First-principles data

PBE0@PBE gives ordered In0.5Al0.5N in No. 160 (under biaxial strain of +1% in the (0001) plane) a calculated smallest valence-to-conduction band gap at the same k-point of 2.533 eV. Experimentally, In0.5Al0.5N (alloy, wurtzite, P63mc) has an optical gap of 2.56 eV (film, sputtered on sapphire, degenerate n-type 10^20-10^21 cm-3, Burstein-Moss shifted).